DFT results

Q: What does AMSET (on r2SCAN's bands) give for Ga4SnSb2Te in I-42m?
A: The electron mobility in the cell is 50054.7 cm²/Vs and the hole mobility in the cell is 448.2 cm²/Vs.